PbHfO2S (P4/mmm); PBE; unit cell volume (Z = 1): 88.35 Å³
Y5CN4 (R-3m); r2SCAN; unit cell volume (hexagonal axes, Z = 3): 450.9 Å³
ZrBr2Cl (Amm2); rev-vdW-DF2; unit cell volume: 468.0 Å³; number of formula units Z: 4
Ga3Al4P6As (R3m); r2SCAN; unit cell volume (hexagonal axes, Z = 3): 872.1 Å³; volume per atom: 20.76 Å³